crystal	theory	remark	result
I4/mcm W5Si3(100) on P4/nmm InBi(001)	r2SCAN+rVV10	-	work per unit area to separate the interface into two free surfaces 1.55 J/m²; shortest nearest-neighbour distance across the interface 2.82 Å; V_CPD 0.0303 eV
fcc Ni(100) grown on monoclinic HfS₃(001), coincidence cell 2	r2SCAN+rVV10	this method failed a lab check: work of separation	work per unit area to separate the interface into two free surfaces 2.04 J/m²
cubic TaN(100) grown on hexagonal C(0001)	r2SCAN+rVV10	-	work per unit area to separate the interface into two free surfaces 0.662 J/m²; shortest nearest-neighbour distance across the interface 3.06 Å; V_CPD -1.02 eV
D8m W₅Si₃(110) grown on bct In(110)	r2SCAN+rVV10	-	work per unit area to separate the interface into two free surfaces 2.30 J/m²; shortest nearest-neighbour distance across the interface 2.86 Å; V_CPD 0.54 eV
orthorhombic ScSi(010) grown on hexagonal Hf(0001), coincidence cell 4	r2SCAN+rVV10	-	work per unit area to separate the interface into two free surfaces 2.62 J/m²; shortest nearest-neighbour distance across the interface 2.87 Å; V_CPD -1.91 eV
rhombohedral RbHoO₂(101̄4) grown on orthorhombic RuAs₂(001)	r2SCAN+rVV10	-	work per unit area to separate the interface into two free surfaces 0.798 J/m²; shortest nearest-neighbour distance across the interface 1.89 Å; interfacial dipole -2.85 eV
Fm-3m ZrN(100) on Pnma GeS(100)	r2SCAN+rVV10	this method failed a lab check: work of separation	work per unit area to separate the interface into two free surfaces 0.92 J/m²
cubic SnTe(100) grown on tetragonal Ba₂SnO₄(001)	r2SCAN+rVV10	-	work per unit area to separate the interface into two free surfaces 0.535 J/m²; shortest nearest-neighbour distance across the interface 2.08 Å; interfacial dipole 1.69 eV
C2/c Lu2SiO5(10-1) on F-43m InP(110)	r2SCAN+rVV10	-	work per unit area to separate the interface into two free surfaces 0.58 J/m²; shortest nearest-neighbour distance across the interface 2.20 Å; interfacial dipole 0.36 eV
body-centered cubic Nb(110) grown on tetragonal Ba₃In₂O₆(001)	r2SCAN+rVV10	this method failed a lab check: work of separation	work per unit area to separate the interface into two free surfaces 1.76 J/m²
tetragonal NdOBr(001) grown on B1 MgO(100)	r2SCAN+rVV10	-	work per unit area to separate the interface into two free surfaces 0.291 J/m²; shortest nearest-neighbour distance across the interface 3.08 Å; interfacial dipole -0.230 eV
cubic YPt₃(110) grown on orthorhombic ThS₂(011)	r2SCAN+rVV10	this method failed a lab check: work of separation	work per unit area to separate the interface into two free surfaces 2.36 J/m²